Calculated properties

A substitutional silicon impurity at the gallium site (SiGa) in orthorhombic perovskite GaLaO₃ was studied in HSE06 (remark: further charges may be stable), where its donor level (0/+) above Ev equals 5.42 eV and its donor level (0/+) below Ec equals 0.00 eV.
A vacancy on the oxygen sublattice (VO) in Ta₃LaO₉ in No. 12 (site 4i at 0.32 0 0.0) was studied in HSE06 (remark: further charges may be stable), where its double donor level (+/2+) above Ev equals 3.79 eV, its double donor level (+/2+) below Ec equals 0.00 eV, its donor level (0/+) above Ev equals 3.79 eV and its donor level (0/+) below Ec equals 0.00 eV.
A defect pair of a substitutional titanium impurity at the hafnium site and a silicon-on-hafnium antisite defect (TiHf–SiHf) in hafnon (HfSiO₄) was studied in HSE06 (remark: Si_Hf–Ti_Hf(-4) may not be converged), where its transition level (4−/3−) above Ev equals 6.61 eV and its transition level (4−/3−) below Ec equals 0.63 eV.
Within r2SCAN with HSE06 band edges, interstitial O in Sr3B6O11F2 in P21 is found to have a double acceptor level (2−/−) above Ev of 2.79 eV and a double acceptor level (2−/−) below Ec of 4.45 eV.